DFT results

calcium iridium antimonide CaIr4Sb12 [Im-3, cubic] | DFT-r2SCAN | bulk modulus K 102 GPa
ordered PdAl0.5Ga0.5 [P4/mmm, tetragonal], superlattice period 3 + 3 | DFT-PBEsol | bulk modulus K 164 GPa
α-Si3Ta5 | DFT-r2SCAN | bulk modulus K 225 GPa
ordered In0.5Ga0.5N [I-42d, tetragonal] | DFT-r2SCAN | bulk modulus K 166 GPa
Ca-Ag-Au compound Ca5Ag2Au [I4/mcm, tetragonal] | DFT-r2SCAN | bulk modulus K 36 GPa
Chevrel-phase Mo3Se4 | DFT-r2SCAN | bulk modulus K 32 GPa
TaW3 [P4/mmm] | DFT-r2SCAN | bulk modulus K 292 GPa
manganese cobalt boride MnCoB2 [Pmma, orthorhombic] | DFT-r2SCAN | bulk modulus K 262 GPa
ordered Cd0.2Zn0.8Se [I-4m2, tetragonal] | r²SCAN+rVV10 | bulk modulus K 65 GPa
calcium nickel antimonide Ca6NiSb2 [P-62m, hexagonal] | r²SCAN+rVV10 | bulk modulus K 39 GPa
BiLi2O6Sb [Pnn2, orthorhombic] | DFT-r2SCAN | bulk modulus K 100 GPa
Ta-Nb compound TaNb5 [Cmmm, orthorhombic] | DFT-r2SCAN | bulk modulus K 180 GPa
C23H34O3 [P1, triclinic] | r²SCAN+rVV10 | bulk modulus K 14 GPa
L12 HfPt3 | DFT-r2SCAN | bulk modulus K 252 GPa
Lu4NO3 [Pm-3m, cubic] | DFT-PBEsol | bulk modulus K 171 GPa
Ca2NiIr4P3 [P-4m2] | DFT-r2SCAN | bulk modulus K 183 GPa